Simulation summary

Calculations on TiVB4 (space group P6/mmm) with PBEsol+DMFT yield an electronic heat capacity coefficient γ of 5.298 mJ/(mol K²). Calculations on YAsSe (space group Pnma) with r2SCAN yield an isochoric heat capacity (50 K) of 23.1 J/(mol K), an isochoric heat capacity (100 K) of 51.9 J/(mol K), an isochoric heat capacity (200 K) of 67.8 J/(mol K), an isochoric heat capacity (298 K) of 71.7 J/(mol K), an isochoric heat capacity (600 K) of 74.1 J/(mol K) and an isochoric heat capacity (1000 K) of 74.4 J/(mol K). Calculations on Mo2Ru7Co (space group P3m1) with PBEsol+DMFT yield an electronic heat capacity coefficient γ of 30.00 mJ/(mol K²). With r2SCAN, we obtain for Hf9Mo4Ni (space group P63/mmc) an energy above hull of 0.0 meV/atom, a cohesive energy of 6.21 eV/atom, a states at Fermi level of 0.86 per eV per atom, an unenhanced Sommerfeld coefficient of 28.4 mJ/(mol K²), a density of 12.43 g/cm³ and a formation energy with spin-orbit coupling of -0.187 eV/atom. Calculations on SrTeO3 (space group P21/c) with r2SCAN yield an isochoric heat capacity (50 K) of 28.0 J/(mol K), an isochoric heat capacity (100 K) of 58.5 J/(mol K), an isochoric heat capacity (200 K) of 87.5 J/(mol K), an isochoric heat capacity (298 K) of 101.5 J/(mol K), an isochoric heat capacity (600 K) of 117.0 J/(mol K) and an isochoric heat capacity (1000 K) of 122.0 J/(mol K). With r2SCAN, we obtain for Mg4IrPdSi2 (space group P-6m2) a volume at 300 K of 17.03 Å³/atom, a density at 300 K of 5.51 g/cm³, a static bulk modulus of 97 GPa, a bulk modulus at 0 K of 95 GPa, a bulk modulus at 300 K of 92 GPa and a heat capacity at constant pressure at 300 K of 183.2 J/(mol K). Calculations on HfTiNbN3 (space group I4mm) (at 1.5 GPa) with PBEsol+DMFT yield an electronic heat capacity coefficient γ of 5.304 mJ/(mol K²). Calculations on V3CP (space group Cmcm) (+1% biaxial strain in the (001) plane) with PBEsol+DMFT yield an electronic heat capacity coefficient γ of 11.385 mJ/(mol K²). With r2SCAN+rVV10, we obtain for Y3Sc3RuBi2 (space group P-62m) an energy above hull of 0.0 meV/atom, a cohesive energy of 4.87 eV/atom, a states at Fermi level of 0.78 per eV per atom, an unenhanced Sommerfeld coefficient of 16.56 mJ/(mol K²), a density of 6.70 g/cm³ and a formation energy with spin-orbit coupling of -0.694 eV/atom. With r2SCAN, we obtain for GdAlO3 (space group R-3c) a vibrational entropy (50 K) of 6.5 J/(mol K), a vibrational entropy (100 K) of 23.0 J/(mol K), a vibrational entropy (200 K) of 58.0 J/(mol K), a vibrational entropy (298 K) of 90.5 J/(mol K), a vibrational entropy (600 K) of 163.5 J/(mol K) and a vibrational entropy (1000 K) of 224.0 J/(mol K). With r2SCAN+U, we obtain for BaLaBiNiO6 (space group P1) a vibrational entropy (50 K) of 21 J/(mol K), a vibrational entropy (100 K) of 72 J/(mol K), a vibrational entropy (200 K) of 170 J/(mol K), a vibrational entropy (298 K) of 248 J/(mol K), a vibrational entropy (600 K) of 407 J/(mol K) and a vibrational entropy (1000 K) of 530 J/(mol K). With r2SCAN, we obtain for AgZn4Ga5 (space group C2/m) an energy above hull of 118 meV/atom, a cohesive energy of 2.19 eV/atom, a states at Fermi level of 0.32 per eV per atom, an unenhanced Sommerfeld coefficient of 7.6 mJ/(mol K²) and a density of 6.99 g/cm³. Calculations on chalcopyrite MgGeP2 with r2SCAN yield a mean linear thermal expansion coefficient at 300 K of 4.078 10⁻⁶/K, a mean Grüneisen parameter at 300 K of 0.535, a heat capacity at constant pressure at 300 K of 86.80 J/(mol K) and an entropy at 298.15 K of 100.52 J/(mol K). Calculations on Ir4ZnAl3 (space group R-3m) with r2SCAN yield an energy above hull of 0.0 meV/atom, a cohesive energy of 5.98 eV/atom, a states at Fermi level of 0.13 per eV per atom, an unenhanced Sommerfeld coefficient of 2.56 mJ/(mol K²), a density of 14.17 g/cm³ and a formation energy with spin-orbit coupling of -0.862 eV/atom. With r2SCAN, we obtain for Sr2Pt4CuSb3 (space group P-4m2) an energy above hull of 5 meV/atom, a cohesive energy of 4.58 eV/atom, a states at Fermi level of 0.38 per eV per atom, an unenhanced Sommerfeld coefficient of 9.1 mJ/(mol K²), a density of 10.42 g/cm³ and a formation energy with spin-orbit coupling of -0.762 eV/atom. Calculations on InAlS3 (space group R3c) with r2SCAN yield a lowest optical phonon at the zone centre (negative if imaginary) of 87.95 cm⁻¹, a mean linear thermal expansion coefficient at 300 K of 9.391 10⁻⁶/K, a mean Grüneisen parameter at 300 K of 1.343, a heat capacity at constant pressure at 300 K of 112.80 J/(mol K) and an entropy at 298.15 K of 133.30 J/(mol K). Calculations on Mg13ZnGe14Sb27P (space group P1) (element: P) with PBEsol, harmonic yield a zero-point energy by PBEsol of 28.2 meV per atom, a vibrational entropy at 298 K by PBEsol of 2190 J/(mol K), a mean frequency of P's vibrations by PBEsol of 261 cm⁻¹ and a mean force constant of P by PBEsol of 139 N/m. Calculations on Ba3Ga2Ge3 (space group Cmcm) with r2SCAN yield an energy above hull of 61 meV/atom, a cohesive energy of 3.53 eV/atom, a states at Fermi level of 0.27 per eV per atom, an unenhanced Sommerfeld coefficient of 5.04 mJ/(mol K²) and a density of 5.57 g/cm³. With r2SCAN, we obtain for Na3Ca2TaO6 (space group Fddd) an isochoric heat capacity (50 K) of 29 J/(mol K), an isochoric heat capacity (100 K) of 98 J/(mol K), an isochoric heat capacity (200 K) of 198 J/(mol K), an isochoric heat capacity (298 K) of 244 J/(mol K), an isochoric heat capacity (600 K) of 283 J/(mol K) and an isochoric heat capacity (1000 K) of 293 J/(mol K). With r2SCAN+rVV10, we obtain for ScSbSe3 (space group R3m) a vibrational entropy (50 K) of 25.5 J/(mol K), a vibrational entropy (100 K) of 73.0 J/(mol K), a vibrational entropy (200 K) of 144.5 J/(mol K), a vibrational entropy (298 K) of 191.0 J/(mol K), a vibrational entropy (600 K) of 276.5 J/(mol K) and a vibrational entropy (1000 K) of 339.5 J/(mol K). With r2SCAN, we obtain for α-ZnP2O6 (space group C2/c) an isochoric heat capacity (50 K) of 19.8 J/(mol K), an isochoric heat capacity (100 K) of 55.8 J/(mol K), an isochoric heat capacity (200 K) of 108.9 J/(mol K), an isochoric heat capacity (298 K) of 142.2 J/(mol K), an isochoric heat capacity (600 K) of 190.8 J/(mol K) and an isochoric heat capacity (1000 K) of 210.6 J/(mol K). Calculations on LaLuCu2O6 (space group R32) with PBEsol+DMFT yield an electronic heat capacity coefficient γ of 5.66 mJ/(mol K²). Calculations on HfTiO4 (space group P1) with r2SCAN yield an isochoric heat capacity (50 K) of 14.4 J/(mol K), an isochoric heat capacity (100 K) of 41.4 J/(mol K), an isochoric heat capacity (200 K) of 87.0 J/(mol K), an isochoric heat capacity (298 K) of 112.2 J/(mol K), an isochoric heat capacity (600 K) of 138.0 J/(mol K) and an isochoric heat capacity (1000 K) of 145.2 J/(mol K). With r2SCAN, we obtain for Fe3GeC (space group C2/c) an energy above hull of 206 meV/atom, a cohesive energy of 4.95 eV/atom, a states at Fermi level of 0.22 per eV per atom, an unenhanced Sommerfeld coefficient of 2.55 mJ/(mol K²) and a density of 7.49 g/cm³.